Simulation summary

tetragonal Ga2CS (I-42d, no. 122), -3.6% biaxial strain in the (100) plane
functional: r2SCAN
remark: doubtful: two programs disagree under PBEsol
lattice parameter c: 9.457 Å
mean NN distance: 2.057 Å
minimum first-shell distance around C: 1.949 Å
longest C–X distance (X = first-shell neighbor): 1.953 Å